Calculated properties

Compound & Symmetry & Case & Functional & Result & experimental value \\
\hline
MnNb$_{2}$S$_{6}$ & No. 12 & - & r2SCAN+rVV10 & heat capacity at constant volume (50 K) 32.4 J/(mol K); heat capacity at constant volume (100 K) 93.6 J/(mol K); heat capacity at constant volume (200 K) 169.2 J/(mol K); heat capacity at constant volume (298 K) 196.2 J/(mol K); heat capacity at constant volume (600 K) 216.9 J/(mol K); heat capacity at constant volume (1000 K) 221.4 J/(mol K) & - \\
Ba$_{4}$IrIn & No. 15 & - & r²SCAN & E above hull 42 meV atom⁻¹; E$_{coh}$ 3.25 eV/atom; D(E$_{F}$) 0.48 per eV per atom; γ$_{band}$ 6.78 mJ/(mol K²); calculated density 5.97 g/cm³; ΔH$_{f}$ (incl. SOC) -0.295 eV/atom & - \\
MgCu2-type lanthanum dialuminide (LaAl2) & - & - & r²SCAN & heat capacity at constant volume (50 K) 18.9 J/(mol K); heat capacity at constant volume (100 K) 45.0 J/(mol K); heat capacity at constant volume (200 K) 64.5 J/(mol K); heat capacity at constant volume (298 K) 69.9 J/(mol K); heat capacity at constant volume (600 K) 73.5 J/(mol K); heat capacity at constant volume (1000 K) 74.4 J/(mol K) & heat capacity 73.71 J/(mol K) (298 K) \\
MgSnSb & P21/m & - & r2SCAN+rVV10 & E above hull 97 meV atom⁻¹; E$_{coh}$ 2.87 eV/atom; D(E$_{F}$) 0.24 per eV per atom; γ$_{band}$ 1.71 mJ/(mol K²); calculated density 5.39 g/cm³; ΔH$_{f}$ (incl. SOC) -0.180 eV/atom & - \\
Al$_{3}$NP$_{2}$ & No. 44 & - & PBEsol & minimum optical phonon frequency ω$_{min}$ at the Γ point (imaginary modes negative) 137.0 cm^-1; direction-averaged CLTE at 300 K 3.809 10⁻⁶/K; heat-capacity-weighted average of the mode Grüneisen parameters at 300 K 0.639; C$_{p}$ at 300 K 116.46 J/(mol K); 298.15 K entropy 108.42 J/(mol K) & - \\
Sr$_{2}$MgRh$_{2}$ & No. 71 & - & r²SCAN & E above hull 9 meV atom⁻¹; E$_{coh}$ 3.55 eV/atom; D(E$_{F}$) 0.40 per eV per atom; γ$_{band}$ 4.75 mJ/(mol K²); calculated density 5.64 g/cm³ & - \\
AgCuTeO & P4/nmm & (100) surface, 3.8 Å film & PBEsol+DMFT & γ$_{el}$ 3.896 mJ/(mol K²) & - \\
Pd7Ga3 & C2/m & - & r²SCAN & phonon entropy at 50 K 44 J/(mol K); phonon entropy at 100 K 137 J/(mol K); phonon entropy at 200 K 280 J/(mol K); phonon entropy at 298 K 373 J/(mol K); phonon entropy at 600 K 543 J/(mol K); phonon entropy at 1000 K 670 J/(mol K) & - \\